Calculated properties

SrZrO3 (100) (Pm-3m) with an ErMg (100) (Pm-3m) overlayer was studied in r²SCAN+rVV10 (remark: this method failed a lab check: work of separation), where its interfacial work of separation equals 1.80 J/m^2.